Computed values

* VMo2S4 (C2/m, No. 12): HSE (remark: other calculations of this phase find no net moment) net magnetic moment 2.95 μB/formula unit